r2SCAN run on intermetallic SrPd₄Ag in F4̄3m, No. 216 finished: g(E_F) = 0.60 per eV per atom
r2SCAN run on strontium silver oxide (Sr₃Ag₂O₅) in Immm, No. 71 finished: g(E_F) = 0.20 per eV per atom
r2SCAN run on strontium aluminum silicide (Sr₅Al₂Si₇) in C2/m, No. 12 finished: g(E_F) = 0.31 per eV per atom
r2SCAN run on SrNi2GeAs in I4mm finished: g(E_F) = 0.62 per eV per atom
r2SCAN run on intermetallic CaZnGa₃ in I4mm, No. 107 finished: g(E_F) = 0.18 per eV per atom
r2SCAN run on intermetallic Ti₂V₂Mo₅ in P1, No. 1 finished: g(E_F) = 0.89 per eV per atom
r2SCAN run on intermetallic MgTi₃Rh₄ in R3̄m, No. 166 finished: g(E_F) = 1.14 per eV per atom
r2SCAN run on barium magnesium ruthenium oxide (Ba₂MgRuO₆) in Fm3̄m, No. 225 finished: g(E_F) = 0.56 per eV per atom
r2SCAN run on KCu6P2 in P4/mmm finished: g(E_F) = 0.33 per eV per atom
r2SCAN run on intermetallic TiRh₆Al₅ in Cmmm, No. 65 finished: g(E_F) = 0.40 per eV per atom
r2SCAN+U run on barium praseodymium cobalt oxide (Ba₂Pr₂Co₄O₁₁) in P2/m, No. 10 finished: g(E_F) = 0.11 per eV per atom
r2SCAN run on calcium yttrium magnesium oxide (Ca₂YMgO) in P4/mmm, No. 123 finished: g(E_F) = 0.39 per eV per atom
r2SCAN run on intermetallic Cu₁₄AuAl in Amm2, No. 38 finished: g(E_F) = 0.29 per eV per atom
r2SCAN run on Ba2InTiO6 in Fm-3m finished: g(E_F) = 0.58 per eV per atom
r2SCAN run on WRu3 in P-6m2 finished: g(E_F) = 0.98 per eV per atom
r2SCAN+rVV10 run on Cs₃Ru₂OCl₁₀ in I4/mmm, No. 139 finished: g(E_F) = 0.48 per eV per atom